orthorhombic TaNbSb₂ (space group Imm2); PET-MAD-S 1.6+D3(BJ) (machine-learned potential); conventional cell volume 167.7 Å³; number of formula units Z 2; volume per atom 20.97 Å³
Ti3Pd4P4 (space group Pm); DFT-r2SCAN; volume of the conventional unit cell (11 atoms) 168.3 Å³
tetragonal CsNa₂TaSe₄ (space group I4̄2m); DFT-r2SCAN; volume of the unit cell (Z = 2) 533.8 Å³
orthorhombic YCrCo₄ (space group Immm); DFT-PBE; unit cell volume 334.8 Å³; number of atoms in the cell 24; volume per atom 13.95 Å³
rhombohedral Ti₂TaNbCo₈ (space group R3m); DFT-r2SCAN; unit cell volume (hexagonal axes) 439.1 Å³; number of formula units Z 3; volume per atom 12.20 Å³
tetragonal Sr₃SiO₅ (space group P4/ncc); DFT-r2SCAN; conventional cell volume (36 atoms) 521.6 Å³
rhombohedral GaGeO₂ (space group R3m); DFT-r2SCAN; unit-cell volume (hexagonal axes) 146.8 Å³; number of atoms in the cell 12
orthorhombic ordered Ga₀.₅Al₀.₅Cl₂ (space group Pnna); r2SCAN+rVV10; cell volume V (24 atoms) 627.8 Å³
CuPt-ordered In₀.₅Ga₀.₅Sb; TPSS; cell volume (hexagonal axes) 391.7 Å³; number of atoms in the cell 12
triclinic ScSi₂O₆ (space group P1̄); DFT-r2SCAN; unit cell volume (Z = 4) 436.0 Å³
orthorhombic TiMo₃N₂ (space group Imm2); DFT-PBEsol; unit cell volume (12 atoms) 140.2 Å³
triclinic KSiNH₄F₁₄ (space group P1); DFT-r2SCAN; conventional cell volume 271.3 Å³; number of formula units Z 1